compound	symmetry	system	method	remark	result
TbCd	Pm-3m, no. 221	-	DFT (r2SCAN)	-	energy above the convex hull 0.0 meV per atom; density of states at the Fermi level 1.09 per eV per atom; unenhanced Sommerfeld coefficient γ 5.12 mJ/(mol K²); crystallographic density D<sub>x</sub> 8.63 g/cm³; net magnetic moment excluding 4f moments 0.11 μB per formula unit
TiNb2Co	Imm2	-	PBEsol+DMFT	-	electronic heat capacity coefficient 19.236 mJ/(mol K²)
LaAg<sub>2</sub>GaGe	P4/nmm, no. 129	-	DFT (r2SCAN)	-	energy above the convex hull 54 meV per atom; cohesive energy per atom 3.74 eV atom⁻¹; density of states at the Fermi level 0.37 per eV per atom; unenhanced Sommerfeld coefficient γ 4.30 mJ/(mol K²); crystallographic density D<sub>x</sub> 7.84 g/cm³
Ta<sub>2</sub>NbMoB<sub>4</sub>	Amm2, no. 38	-	DFT (r2SCAN)	-	energy above the convex hull 2 meV per atom; cohesive energy per atom 7.38 eV atom⁻¹; density of states at the Fermi level 0.28 per eV per atom; unenhanced Sommerfeld coefficient γ 5.36 mJ/(mol K²); crystallographic density D<sub>x</sub> 11.18 g/cm³; E<sub>form</sub> (SOC) -0.788 eV atom⁻¹
ScAu<sub>2</sub>Al	Fm-3m, no. 225	-	a learned potential, quasi-harmonic to first order, at constant pressure, without any electrons' part, on a structure that the potential relaxed and DFT didn't	-	C<sub>p</sub> at 300 K (MLIP) 98.4 J/(mol K)
Cr2MoVN4	P-6m2	-2.25% biaxial strain in the (0001) plane	PBEsol+DMFT	-	electronic heat capacity coefficient 12.760 mJ/(mol K²)
Ti10PtSb5	I422	-	DFT (r2SCAN)	-	energy above the convex hull 0.0 meV per atom; cohesive energy per atom 4.71 eV atom⁻¹; density of states at the Fermi level 0.62 per eV per atom; unenhanced Sommerfeld coefficient γ 23.4 mJ/(mol K²); crystallographic density D<sub>x</sub> 7.33 g/cm³; E<sub>form</sub> (SOC) -0.635 eV atom⁻¹
HfPd<sub>12</sub>Au<sub>6</sub>	R-3, no. 148	-	DFT (r2SCAN)	-	energy above the convex hull 0.0 meV per atom; cohesive energy per atom 4.28 eV atom⁻¹; density of states at the Fermi level 0.39 per eV per atom; unenhanced Sommerfeld coefficient γ 17.5 mJ/(mol K²); crystallographic density D<sub>x</sub> 14.49 g/cm³; E<sub>form</sub> (SOC) -0.285 eV atom⁻¹
Sr<sub>3</sub>Fe<sub>3</sub>TaSi<sub>2</sub>O<sub>14</sub>	P321, no. 150	-	a learned potential, harmonic, at constant volume, without any electrons' part, on a structure that the potential relaxed and DFT didn't	-	harmonic heat capacity at 298 K by a learned potential 419 J/(mol K)
ZrPd2Ag	P4/mmm	(110) surface, 4.8 Å film	PBEsol+DMFT	-	electronic heat capacity coefficient 4.568 mJ/(mol K²)
LaCoIn5	P4/mmm	-	DFT (r2SCAN)	-	heat capacity at constant volume (50 K) 84.7 J/(mol K); heat capacity at constant volume (100 K) 140.0 J/(mol K); heat capacity at constant volume (200 K) 164.5 J/(mol K); heat capacity at constant volume (298 K) 170.1 J/(mol K); heat capacity at constant volume (600 K) 173.6 J/(mol K); heat capacity at constant volume (1000 K) 174.3 J/(mol K)
Sc<sub>3</sub>MoRu<sub>2</sub>	P4/mmm, no. 123	-	PBEsol+DMFT	-	electronic heat capacity coefficient 14.976 mJ/(mol K²)
Hf<sub>28</sub>Ni<sub>66</sub>Si<sub>6</sub> metallic glass	-	-	DFT (r2SCAN)	a learned potential made the glass	density of states at the Fermi level 0.63 per eV per atom; noninteracting Sommerfeld coefficient 1.8 ×10⁻⁴ k_B/K per atom
Sc<sub>3</sub>PtCu<sub>2</sub>	P-3m1, no. 164	-	a learned potential, harmonic, at constant volume, without any electrons' part, on a structure that the potential relaxed and DFT didn't	-	harmonic heat capacity at 298 K by a learned potential 142.2 J/(mol K)
Zn<sub>2</sub>MnAl<sub>3</sub>S<sub>8</sub>	R-3m, no. 166	-	DFT (r2SCAN)	-	vibrational contribution to the entropy at 50 K 20 J/(mol K); vibrational contribution to the entropy at 100 K 85 J/(mol K); vibrational contribution to the entropy at 200 K 232 J/(mol K); vibrational contribution to the entropy at 298 K 347 J/(mol K); vibrational contribution to the entropy at 600 K 574 J/(mol K); vibrational contribution to the entropy at 1000 K 749 J/(mol K)
La4Co2Cu	Cmcm	-	DFT (r2SCAN)	-	energy above the convex hull 138 meV per atom; cohesive energy per atom 4.11 eV atom⁻¹; density of states at the Fermi level 0.83 per eV per atom; unenhanced Sommerfeld coefficient γ 13.65 mJ/(mol K²); crystallographic density D<sub>x</sub> 6.66 g/cm³
Na4Li5(BO3)3	C2/c	-	DFT (r2SCAN)	-	heat capacity at constant volume (50 K) 46 J/(mol K); heat capacity at constant volume (100 K) 143 J/(mol K); heat capacity at constant volume (200 K) 277 J/(mol K); heat capacity at constant volume (298 K) 355 J/(mol K); heat capacity at constant volume (600 K) 458 J/(mol K); heat capacity at constant volume (1000 K) 496 J/(mol K)
Ni<sub>2</sub>PdCuN	P4/mmm, no. 123	-	DFT (r2SCAN)	-	energy above the convex hull 51 meV per atom; cohesive energy per atom 4.42 eV atom⁻¹; density of states at the Fermi level 0.82 per eV per atom; unenhanced Sommerfeld coefficient γ 9.65 mJ/(mol K²); crystallographic density D<sub>x</sub> 9.20 g/cm³
marcasite-type OsAs<sub>2</sub>	-	-	DFT (r2SCAN)	-	heat capacity at constant volume (50 K) 12.9 J/(mol K); heat capacity at constant volume (100 K) 39.9 J/(mol K); heat capacity at constant volume (200 K) 62.4 J/(mol K); heat capacity at constant volume (298 K) 68.7 J/(mol K); heat capacity at constant volume (600 K) 73.2 J/(mol K); heat capacity at constant volume (1000 K) 74.4 J/(mol K)
Pr7SiBr12	R-3	-	r2SCAN+rVV10	-	energy above the convex hull 19 meV per atom; density of states at the Fermi level 0.40 per eV per atom; unenhanced Sommerfeld coefficient γ 18.8 mJ/(mol K²); crystallographic density D<sub>x</sub> 4.91 g/cm³
Ra<sub>5</sub>AmO<sub>6</sub>	C2/m, no. 12	-	DFT (r2SCAN)	-	energy above the convex hull 41 meV per atom; cohesive energy per atom 4.76 eV atom⁻¹; density of states at the Fermi level 0.42 per eV per atom; unenhanced Sommerfeld coefficient γ 12.0 mJ/(mol K²); crystallographic density D<sub>x</sub> 9.24 g/cm³; E<sub>form</sub> (SOC) -2.542 eV atom⁻¹
BaCrP<sub>2</sub>O<sub>7</sub>	P-1, no. 2	-	r2SCAN+U	-	heat capacity at constant volume (50 K) 37 J/(mol K); heat capacity at constant volume (100 K) 84 J/(mol K); heat capacity at constant volume (200 K) 145 J/(mol K); heat capacity at constant volume (298 K) 184 J/(mol K); heat capacity at constant volume (600 K) 239 J/(mol K); heat capacity at constant volume (1000 K) 260 J/(mol K)
wurtz-stannite AgCd<sub>2</sub>GaSe<sub>4</sub>	-	-	r2SCAN+rVV10	-	heat capacity at constant volume (50 K) 85.6 J/(mol K); heat capacity at constant volume (100 K) 144.8 J/(mol K); heat capacity at constant volume (200 K) 181.6 J/(mol K); heat capacity at constant volume (298 K) 191.2 J/(mol K); heat capacity at constant volume (600 K) 197.6 J/(mol K); heat capacity at constant volume (1000 K) 198.4 J/(mol K)
Y<sub>6</sub>In<sub>2</sub>C	Fm-3m, no. 225	-	DFT (r2SCAN)	-	energy above the convex hull 16 meV per atom; cohesive energy per atom 4.66 eV atom⁻¹; density of states at the Fermi level 0.55 per eV per atom; unenhanced Sommerfeld coefficient γ 11.61 mJ/(mol K²); crystallographic density D<sub>x</sub> 5.45 g/cm³